Simulation summary

With r²SCAN, we obtain for SrLiB3S6 (space group Cc, no. 9) an elastic stiffness C11 of 62.0 GPa, an elastic stiffness C12 of 23.0 GPa, an elastic stiffness C13 of 16.3 GPa, an elastic stiffness C22 of 54.7 GPa, an elastic stiffness C23 of 15.6 GPa and an elastic stiffness C33 of 27.1 GPa. Calculations on Al4ZnCa3O10 (space group Pca2_1, no. 29) with r²SCAN yield an elastic stiffness C11 of 213 GPa, an elastic stiffness C12 of 57.1 GPa, an elastic stiffness C13 of 66.1 GPa, an elastic stiffness C22 of 189 GPa, an elastic stiffness C23 of 62.0 GPa and an elastic stiffness C33 of 174 GPa. With r²SCAN, we obtain for Mn2FeGa (space group P4/mmm) an elastic stiffness C11 of 155 GPa, an elastic stiffness C12 of 69.7 GPa, an elastic stiffness C13 of 81.3 GPa, an elastic stiffness C33 of 116 GPa, an elastic stiffness C44 of 109 GPa and an elastic stiffness C66 of 76.1 GPa. Calculations on PtZrSi (space group Pnma, no. 62) with r²SCAN yield an elastic stiffness C44 of 119 GPa, an elastic stiffness C55 of 114 GPa and an elastic stiffness C66 of 121 GPa. Calculations on Cs3BP2 (space group C2/c, no. 15) with r2SCAN+rVV10 yield an elastic stiffness C44 of 9.1 GPa, an elastic stiffness C55 of 8.7 GPa, an elastic stiffness C66 of 7.0 GPa, an elastic stiffness C15 of -3.4 GPa, an elastic stiffness C25 of 2.6 GPa and an elastic stiffness C35 of 1.1 GPa. With r²SCAN, we obtain for GaCu3La3 (space group Cmcm, no. 63) an elastic stiffness C44 of 13.5 GPa, an elastic stiffness C55 of 22.5 GPa and an elastic stiffness C66 of 20.5 GPa. With r2SCAN+U, we obtain for MgTi2O4 (space group P1) an elastic stiffness C44 of 65.9 GPa, an elastic stiffness C55 of 46.4 GPa, an elastic stiffness C66 of 52.8 GPa, an elastic stiffness C14 of -15.5 GPa, an elastic stiffness C15 of -1.1 GPa and an elastic stiffness C16 of 0.6 GPa. With r2SCAN+rVV10, we obtain for Ge2SiS4 (space group P2_1/c, no. 14) an elastic stiffness C46 of 1.9 GPa. With r2SCAN+rVV10, we obtain for La2AsS (space group R-3m, no. 166) an elastic stiffness C11 of 137 GPa, an elastic stiffness C12 of 42.4 GPa, an elastic stiffness C13 of 58.6 GPa, an elastic stiffness C33 of 114 GPa, an elastic stiffness C44 of 64.1 GPa and an elastic stiffness C14 of 23.8 GPa. With r2SCAN+U, we obtain for Sr3LaMn2W2O12 (space group P1) an elastic stiffness C45 of 1.4 GPa, an elastic stiffness C46 of -2.3 GPa and an elastic stiffness C56 of -1.2 GPa. With r2SCAN+rVV10, we obtain for C3H5N5 (space group P21/c) an elastic stiffness C11 of 22.6 GPa, an elastic stiffness C12 of 6.3 GPa, an elastic stiffness C13 of 6.5 GPa, an elastic stiffness C22 of 32.4 GPa, an elastic stiffness C23 of 14.3 GPa and an elastic stiffness C33 of 42.1 GPa. Calculations on LaInF6 (space group Fm-3m) with r²SCAN yield an elastic stiffness C11 of 191 GPa, an elastic stiffness C12 of 17.9 GPa and an elastic stiffness C44 of 8.0 GPa. Calculations on CuNi2Co (space group R-3m, no. 166) with r²SCAN yield an elastic stiffness C11 of 377 GPa, an elastic stiffness C12 of 144 GPa, an elastic stiffness C13 of 110 GPa, an elastic stiffness C33 of 366 GPa, an elastic stiffness C44 of 67.9 GPa and an elastic stiffness C14 of 37.7 GPa. With r2SCAN+rVV10 and r2SCAN, we obtain for Sn2Mg2AsP3 (space group C2, no. 5) an elastic stiffness C46 of 1.5 GPa. With r²SCAN, we obtain for CaNi5Ge2 (space group Immm) an elastic stiffness C44 of 43.9 GPa, an elastic stiffness C55 of 97.4 GPa and an elastic stiffness C66 of 62.0 GPa. With r2SCAN+rVV10, we obtain for BiY2Sb (space group I4_1/amd, no. 141) an elastic stiffness C11 of 153 GPa, an elastic stiffness C12 of 18.0 GPa, an elastic stiffness C13 of 18.0 GPa, an elastic stiffness C33 of 153 GPa, an elastic stiffness C44 of 26.6 GPa and an elastic stiffness C66 of 26.4 GPa.